Sr₃TeS₂ (P3̄m1, #164); r²SCAN and r²SCAN+rVV10; optical permittivity ε_opt 4.77; phonon contribution to the static permittivity 5.81; refractive index 2.18; n_max − n_min 0.023; reflectance in the transparent region below the gap 0.138; electronic polarisability 24.1 Å³ per formula unit
lanthanum rhodium germanide La₂RhGe₃ (P6/mmm, #191); r²SCAN; volume-normalized absorption cross section of a small nanosphere in water (400–700 nm) 15 μm²/μm³; volume-normalized absorption cross section of a small nanosphere in water (700–1350 nm) 5.4 μm²/μm³
intermetallic CaLa₂Bi₂ (P4/mbm, #127); r²SCAN (remark: the crystal is unstable); energy liberated by reaction with solid Al 0.87 eV per Al atom
K₂Mn₂P₂O₇F₂ (Pbcn, #60); r²SCAN+U; average Bader volume of K 20.1 Å^3; average Bader volume of Mn 10.0 Å^3; average Bader volume of P 2.9 Å^3; average Bader volume of O 16.2 Å^3; average Bader volume of F 14.0 Å^3
intermetallic MnRh₆In₅ (Cmmm, #65); r²SCAN; shortest Rh–In distance 2.71 Å; shortest Mn–Rh distance 2.74 Å
intermetallic NiPt₂In₆ (I4/mmm, #139); r²SCAN; modulus of rigidity (G) 34 GPa; Young modulus 91 GPa
Zr3Si5C6Ge2 (P3m1); HSE06; near-Fermi-level density of states (DOS, window half-width ≈ 0.4 eV) 0.159 states/eV per atom
sinoite (disilicon dinitride oxide), As-for-O substitution; r²SCAN with HSE06 band edges; (2+/+) CTL below the CBM 6.12 eV; (+/0) CTL above the VBM 1.41 eV; (+/0) CTL below the CBM 5.19 eV; (0/-) CTL above the VBM 3.24 eV; (0/-) CTL below the CBM 3.37 eV
zinc blende indium monoarsenide, Zn interstitial defect, under the most favorable growth conditions for the defect; r²SCAN+rVV10 with HSE06 band edges; ΔH_f (E_F = E_VBM + E_g/2) 0.81 eV
pyrochlore dysprosium stannate; r²SCAN; modulus of rigidity (G) 104 GPa; Young modulus 264 GPa; ν 0.27; D_calc 8.00 g/cm^3; K 190 GPa; universal anisotropy index A^U 0.02
titanium vanadium nitride TiVN₂ (R3̄m, #166), spin polarization neglected; r²SCAN; bulk elastic modulus 316 GPa
RbCdBiI6 (P312), at 1.5 GPa; r²SCAN; relative volume change -10.51 %
intermetallic Co₃Pt₂ (Fdd2, #43); PBEsol+DMFT at 600 K with a fixed double counting; DMFT magnetic-ion character of the band-edge states (lesser of the two edge values, 0 if there is no gap or a broad band defines it) 0.00 %
BeMn₆Nb₆Si₃As₂ (P6̄, #174); r²SCAN+DMFT at 600 K with a fixed double counting, paramagnetic; largest instantaneous local magnetic moment along one axis from DMFT 2.21 μB
two-layer MgPTe₃ slab; r²SCAN+rVV10 (remark: this method failed a lab check: work of separation); separation energy per unit area 0.253 J m-2
CuAu6Ge (I4/mmm); r²SCAN; real part of the dielectric constant at a wavelength of 633 nm -12; imaginary part of the dielectric constant at a wavelength of 633 nm 13
Ga₂S₂Te (Cc, #9), -3% axial strain in the [100] direction; PBEsol; lowest zone-centre optic mode frequency (negative when imaginary) 49.16 cm^-1
barium tin vanadium fluoride BaSn₂VF₈ (P1̄, #2); r²SCAN+U; mean local plus induced spin moment per V atom 3 μB
hafnium palladium indium antimonide Hf₂Pd₂InSb (I4̄2d, #122); r²SCAN; ΔE_hull 0.0 meV/atom; atomization energy per atom 5.05 eV atom⁻¹; D_calc 10.57 g/cm^3; E_form (SOC) -0.733 eV atom⁻¹
intermetallic CrCd₃ (Pm3̄m, #221); r²SCAN (remark: not the ground state); near-Fermi-level density of states (DOS, window half-width ≈ 0.2 eV) 0.421 states/eV per atom; average Fermi velocity 9.339 10⁵ m/s; DOS spin polarization near E_F -5.40 %; G_Hill 23.73 GPa; isotropic Young's modulus in the Voigt–Reuss–Hill (VRH) scheme 63.79 GPa; C11 87.22 GPa
magnesium tungsten oxide Mg₃WO₆ (P2₁/c, #14); r²SCAN+U; D_calc 5.91 g/cm^3; energy above the convex hull of competing phases 122 meV/atom
Hf2CB (I41/amd); HSE06; near-Fermi-level density of states (DOS, window half-width ≈ 0.2 eV) 0.282 states/eV per atom
InGeSe (R3̄m, #166), Cl-for-Se substitution; DD-RSH-CAM; (+/0) CTL above the VBM 0.93 eV; (+/0) CTL below the CBM 0.01 eV
intermetallic Cu₃Ag (Pmma, #51); r²SCAN; average interband dielectric loss factor ε″ over the 800–2500 nm band 4.4
C₁₁H₁₀O₃N₂S (Cm, #8); r²SCAN+rVV10; main component V_zz of the EFG tensor at S 15.2 ×10²¹ V/m²; sulfur electric field gradient (EFG) asymmetry parameter 0.37; size of the S NMR quadrupolar coupling C_Q 25.4 MHz; highest nuclear quadrupole resonance frequency of sulfur 13.0 MHz
amorphous La₀.₆Sc₀.₄O₁.₅ in contact with 4H-SiC; dielectric-dependent PBE0 (remark: a learned potential made the glass); computed insulator band gap 5.38 eV
wurtzite gallium mononitride (P6₃mc, #186), complex formed by a F-for-N substitution and a Mn-for-Ga substitution; r²SCAN; pair binding energy (energy cost of separating the pair) for (F_N–Mn_Ga)²⁺ formed from F_N²⁺ + Mn_Ga⁰ 0.55 eV; pair binding energy (energy cost of separating the pair) for (F_N–Mn_Ga)⁺ formed from F_N²⁺ + Mn_Ga⁻ 1.43 eV; pair binding energy (energy cost of separating the pair) for (F_N–Mn_Ga)⁻ formed from F_N⁰ + Mn_Ga⁻ 0.71 eV
zirconium disulphide (P6₃mc, #186), Cl-for-S substitution (site 1 of 2), site fraction 1/16; PET-OMat-S+D3(BJ) (machine-learned potential); ΔE_sub -0.6 eV
Eu₄OBr₆ (P6₃mc, #186); r²SCAN+rVV10; root-mean-square displacement of Eu along one axis at 298 K 0.120 Å; root-mean-square displacement of O along one axis at 298 K 0.107 Å; root-mean-square displacement of Br along one axis at 298 K 0.129 Å
lanthanum yttrium selenide LaYSe₂ (R3̄m, #166); r²SCAN+rVV10; main component V_zz of the EFG tensor at La -2.16 ×10²¹ V/m²; lanthanum electric field gradient (EFG) asymmetry parameter 0.00; size of the La NMR quadrupolar coupling C_Q 10.7 MHz; highest nuclear quadrupole resonance frequency of lanthanum 2.30 MHz; main component V_zz of the EFG tensor at Y 0.11 ×10²¹ V/m²; yttrium electric field gradient (EFG) asymmetry parameter 0.00
PdSeS (P2₁2₁2₁, #19), temperature: 900, bands: hse06, carriers: electrons, doping: 19; AMSET without the carriers' screening of phonons (r²SCAN's bands fitted to HSE06's, with spin-orbit coupling); relative contribution of polar optical phonons to electron scattering in the pure crystal at 900 K 70 %; polar optical phonon scattering rate of electrons in the pure crystal at 900 K 22.3 per ps; electrical conductivity at an electron concentration of 10¹⁹ cm⁻³ and 900 K (AMSET) 91 S/cm; AMSET-predicted Seebeck coefficient α at 900 K for 10¹⁹ cm⁻³ electron doping -458 μV/K
intermetallic Pd₂InPb₃ (Fmm2, #42); PBEsol; lattice constant a 5.773 Å; b-axis lattice constant 9.496 Å; cell parameter along the c axis 9.687 Å; D_calc 11.87 g/cm^3; average nearest-neighbor distance ⟨d_NN⟩ 2.894 Å